Calculated properties

r²SCAN run on Ca2GaPbN (space group P21/m) finished: volume of the unit cell (10 atoms) = 218.7 Å³
PET-MAD-S 1.6 (machine-learned potential) run on TaAu4 (space group I4/mmm) finished: unit cell volume (10 atoms) = 176.1 Å³
r²SCAN run on KCl finished: conventional cell volume (Z = 4) = 248.8 Å³
GGA-PBEsol run on BaIrSiO6 (space group P312) (remark: doubtful) finished: cell volume V (9 atoms) = 123.2 Å³
r²SCAN run on ZnCN2 (space group C2/m) finished: volume of the unit cell = 84.74 Å³, number of formula units Z = 2, volume per atom = 10.59 Å³
GGA-PBEsol run on TaNiGe (space group Pnma) finished: unit cell volume = 166.5 Å³, number of formula units Z = 4
GGA-PBEsol run on BaAg2GeSe2S2 (space group Fmm2) finished: unit cell volume = 776.4 Å³, number of atoms in the cell = 32
BEEF-vdW run on Pb3SnS4 (space group R-3m) finished: unit cell volume (hexagonal axes) = 654.2 Å³, number of atoms in the cell = 24
HSE run on Hf3GeO8 (space group P2/c) finished: volume of the unit cell (Z = 2) = 271.9 Å³
r2SCAN+D4 run on CuScCl4 (space group Cmcm) finished: volume of the unit cell = 534.5 Å³, number of atoms in the cell = 24, volume per atom = 22.27 Å³
GGA-PBEsol run on MnCo3Ni2 (space group Amm2) finished: unit cell volume (12 atoms) = 122.9 Å³
r2SCAN+rVV10 run on Cs2TeBr4Cl2 (space group I4/mmm) finished: volume of the conventional unit cell = 615.8 Å³, number of formula units Z = 2
r²SCAN run on LuTaSe4 (space group P2/c) finished: cell volume V = 293.6 Å³, number of atoms in the cell = 12
optB88-vdW run on In2NAs (space group P-4m2) finished: unit cell volume = 89.72 Å³, number of atoms in the cell = 4
HSE run on H8Fe3P2O12 (space group P21/c) finished: unit-cell volume (50 atoms) = 455.9 Å³
GGA-PBE run on Mn5Ir2PtTe2 (space group P4/nmm) finished: unit cell volume (Z = 2) = 386.0 Å³